vanadium digermanide in Fddd; GGA-PBEsol; electronic DOS in a window of about ±0.2 eV centered on the Fermi energy: 0.738 states/eV per atom; arithmetic mean of the Voigt and Reuss shear moduli: 87.21 GPa; aggregate Young's modulus Y (VRH): 218.0 GPa; polycrystalline Poisson's ratio ν (Hill average): 0.250; speed of sound (longitudinal, polycrystalline): 5.876 km s⁻¹; isotropic aggregate V_S: 3.394 km s⁻¹
BaCu2Ga2 in I4/mmm; LDA; electronic DOS in a window of about ±0.2 eV centered on the Fermi energy: 0.504 states/eV per atom
Ga2NP in P3m1, +2.4% biaxial strain in the (10-10) plane; r²SCAN (remark: doubtful: the average over energy may be far from the value at the Fermi level itself, and can even change the other way); electronic DOS in a window of about ±0.2 eV centered on the Fermi energy: 0.064 states/eV per atom
B20 nickel monosilicide; TPSS (remark: doubtful: the average over energy may be far from the value at the Fermi level itself, and can even change the other way); electronic DOS in a window of about ±0.2 eV centered on the Fermi energy: 0.328 states/eV per atom
platinum, under uniaxial strain of +3% in the [111] direction; AM05; electronic DOS in a window of about ±0.2 eV centered on the Fermi energy: 1.742 states/eV per atom; Fermi-surface average of v_F: 4.335 10⁵ m/s; free-carrier plasma energy averaged over all directions: 8.935 eV; intraband plasma frequency ω_p (E ∥ ab): 9.208 eV; Drude plasma energy ħω_p along the c axis: 8.361 eV; ρ_0λ averaged over transport directions: 3.545 10⁻¹⁶ Ω m² [lab value: unstrained Pt (fcc, Fm-3m): plasma energy = 5.15 eV (optical)]
Mg4RhAg in P4/mmm; GGA-PBEsol; electronic DOS in a window of about ±0.2 eV centered on the Fermi energy: 0.281 states/eV per atom
lanthanum diarsenide in P2_1/m; AM05 (remark: doubtful); electronic DOS in a window of about ±0.2 eV centered on the Fermi energy: 0.423 states/eV per atom
ZrIrCu in Cmcm, under 20 GPa; AM05; electronic DOS in a window of about ±0.2 eV centered on the Fermi energy: 0.548 states/eV per atom
LaCoSi in P4/nmm; r²SCAN; electronic DOS in a window of about ±0.2 eV centered on the Fermi energy: 0.530 states/eV per atom; spin polarization P close to the Fermi level: 11.75 %; largest local spin magnetic moment μ_spin: 0.627 Bohr magnetons
Ti7AlN2 in Fm-3m; WC; electronic DOS in a window of about ±0.2 eV centered on the Fermi energy: 1.019 states/eV per atom
Ta2TiMoP4 in P3m1; r²SCAN; electronic DOS in a window of about ±0.2 eV centered on the Fermi energy: 0.316 states/eV per atom
U2TlSe6 in Immm, under biaxial strain of +3.6% in the (001) plane; GGA-PBEsol; electronic DOS in a window of about ±0.2 eV centered on the Fermi energy: 1.616 states/eV per atom; spin polarization P close to the Fermi level: 92.21 %; largest local spin magnetic moment μ_spin: 1.724 Bohr magnetons; strain energy per atom: 23.59 meV atom⁻¹; mean in-plane stress (negative in compression): 3.772 GPa